Computed values

intermetallic Zr$_{2}$CrPd [P4/mmm] by r²SCAN → bulk elastic modulus 115 GPa
MgSiAsP [Cc], temperature: 600, bands: hse06, carriers: electrons, doping: 19 by r2SCAN's bands fitted to HSE06's (with spin-orbit coupling) → HSE06+SOC band gap of the bands used 1.85 eV
AuCd2Zn [Fm-3m] by G0W0 from r2SCAN → τ$_{e}$ at 2 eV (G₀W₀) 14.2 fs, λ$_{IMFP}$ of electrons at an energy of 2 eV (G0W0) 19.9 nm, λ$_{IMFP}$ of electrons at an energy of 5 eV (G0W0) 4.5 nm, inelastic lifetime τ of 2 eV holes in the G0W0 approximation 14.3 fs, inelastic mean free path (IMFP) of 2 eV holes from G₀W₀ 18.7 nm
Imma BaAg2(011) on P63mc BeO(10-10) by r2SCAN+rVV10 → shortest film–substrate distance 2.61 Å, interface dipole -0.60 eV
Rb2Y2USe6 [C2/m] by HSE06 → computed band gap 2.52 eV
Sc$_{5}$SbTe$_{5}$ [P-1] by MS-B86bl → D(E) averaged from about 0.4 eV below to about 0.4 eV above E$_{F}$ 0.405 states/eV per atom
AgPSe$_{3}$ [C2/m] by r2SCAN and r2SCAN+rVV10 → electronic dielectric constant 10.2, ionic dielectric constant 3.06, real part of the refractive index 3.20, birefringence Δn 0.535, reflectance R (hν < E$_{g}$) 0.274, electronic dipole polarizability 21.1 Å³ per formula unit
intermetallic Sc$_{4}$Mg$_{2}$Zr [Cmmm] by r²SCAN → reflectance (λ = 450 nm) 55 %, reflectance (λ = 550 nm) 58 %, reflectance (λ = 633 nm) 65 %, reflectance (λ = 650 nm) 66 %